Simulation summary

According to r²SCAN with the gap of HSE06, with independent particles, Pt2ThSe4 in P4/mnc has a 248 nm k value of the film of 2.02 and a real part of the film's complex refractive index at 248 nm of 2.31.